DFT results

## WC-type MoN (space group P-6m2)
PET-OMAD-S (machine-learned potential) results
S(298.15 K): 37.90 J/(mol K)

## Na2UBr6 (space group P-3m1)
r2SCAN+U results
heat capacity at 50 K and constant volume: 124.2 J/(mol K)
heat capacity at 100 K and constant volume: 183.6 J/(mol K)
heat capacity at 200 K and constant volume: 212.4 J/(mol K)
heat capacity at 298 K and constant volume: 218.7 J/(mol K)
heat capacity at 600 K and constant volume: 223.2 J/(mol K)
heat capacity at 1000 K and constant volume: 224.1 J/(mol K)